First-principles data

Task: estimate the r2SCAN result for PdBe4Al [F-43m].
Answer: formation energy relative to the convex hull 0.0 meV per atom, cohesive energy per atom 4.19 eV atom⁻¹, N(E_F) 0.17 per eV per atom, γ_bare 2.46 mJ/(mol K²) and crystal density 4.75 g cm⁻³

When AgSbS2 (phase not stated) is measured, the standard entropy is 175.1 J/(mol K) (298 K, EMF).
Task: estimate the r2SCAN result for monoclinic silver antimony sulfide (AgSbS2) [C2/c, No. 15].
Answer: lattice vibrational entropy at 50 K 33.2 J/(mol K), lattice vibrational entropy at 100 K 69.6 J/(mol K), lattice vibrational entropy at 200 K 122.8 J/(mol K), lattice vibrational entropy at 298 K 158.8 J/(mol K), lattice vibrational entropy at 600 K 226.0 J/(mol K) and lattice vibrational entropy at 1000 K 276.4 J/(mol K)

Q: What does PBEsol+DMFT give for NiAs-type niobium monosulfide (NbS) [P6_3/mmc, No. 194] (+1.5% biaxial strain in the (10-10) plane)?
A: The γ is 3.862 mJ/(mol K²).

Task: estimate the r2SCAN result for Pt2HfAl [P6_3/mmc, No. 194].
Answer: formation energy relative to the convex hull 0.0 meV per atom, cohesive energy per atom 6.56 eV atom⁻¹, N(E_F) 0.42 per eV per atom, γ_bare 3.96 mJ/(mol K²), crystal density 14.61 g cm⁻³ and E_form (SOC) -1.226 eV atom⁻¹

Task: estimate the r2SCAN result for Pd6Al5 [Immm].
Answer: formation energy relative to the convex hull 75 meV per atom, cohesive energy per atom 4.69 eV atom⁻¹, N(E_F) 0.33 per eV per atom, γ_bare 8.5 mJ/(mol K²) and crystal density 7.88 g cm⁻³

Task: estimate the r2SCAN result for Na2CrIr2S6 [C2/m].
Answer: formation energy relative to the convex hull 71 meV per atom, cohesive energy per atom 4.27 eV atom⁻¹, N(E_F) 0.46 per eV per atom, γ_bare 11.9 mJ/(mol K²), crystal density 5.27 g cm⁻³ and E_form (SOC) -0.859 eV atom⁻¹

Q: What does PBEsol+DMFT give for LaPtNi [Imma, No. 74]?
A: The γ is 3.408 mJ/(mol K²).

Task: estimate the PBEsol+DMFT result for Sc4Os3Ru3Co2 [R-3m, No. 166] (2 + 2 superlattice).
Answer: γ 32.23 mJ/(mol K²)

Task: estimate the PBEsol+DMFT result for the Ti2CoNi2Si4(11-20) surface [P3m1, No. 156] (3.8 Å film).
Answer: γ 26.559 mJ/(mol K²)

Q: What does r2SCAN give for Mg4IrPdSi2 [P-6m2, No. 187]?
A: The formation energy relative to the convex hull is 5 meV per atom, the cohesive energy per atom is 3.98 eV atom⁻¹, the N(E_F) is 0.16 per eV per atom, the γ_bare is 3.12 mJ/(mol K²), the crystal density is 5.58 g cm⁻³ and the E_form (SOC) is -0.551 eV atom⁻¹.

Q: What does r2SCAN give for CrFeAs [F-43m, No. 216]?
A: The formation energy relative to the convex hull is 225 meV per atom, the cohesive energy per atom is 3.72 eV atom⁻¹, the N(E_F) is 0.44 per eV per atom, the γ_bare is 3.12 mJ/(mol K²) and the crystal density is 6.67 g cm⁻³.

Task: estimate the r2SCAN result for La6AsO12 [R-3, No. 148].
Answer: formation energy relative to the convex hull 119 meV per atom, cohesive energy per atom 6.34 eV atom⁻¹, N(E_F) 0.48 per eV per atom, γ_bare 21.5 mJ/(mol K²) and crystal density 6.09 g cm⁻³

Task: estimate the r2SCAN result for Ir3Sn4 [R-3m, No. 166].
Answer: formation energy relative to the convex hull 30 meV per atom, cohesive energy per atom 5.16 eV atom⁻¹, N(E_F) 0.38 per eV per atom, γ_bare 6.16 mJ/(mol K²), crystal density 12.27 g cm⁻³ and E_form (SOC) -0.224 eV atom⁻¹

Q: What does PBEsol+DMFT give for V2SSe3 [Pmn2_1, No. 31] (-1.5% biaxial strain in the (001) plane)?
A: The γ is 27.024 mJ/(mol K²).

Q: What does r2SCAN give for WRh2Pt [I4/mmm, No. 139]?
A: The formation energy relative to the convex hull is 44 meV per atom, the cohesive energy per atom is 6.38 eV atom⁻¹, the N(E_F) is 0.75 per eV per atom, the γ_bare is 7.04 mJ/(mol K²), the crystal density is 16.77 g cm⁻³ and the E_form (SOC) is -0.240 eV atom⁻¹.

Q: What does r2SCAN, quasi-harmonic to first order, at constant pressure, with the electrons' part, if any give for Ta5Ru [C2/m, No. 12]?
A: The C_p(300 K) from r2SCAN is 147.6 J/(mol K).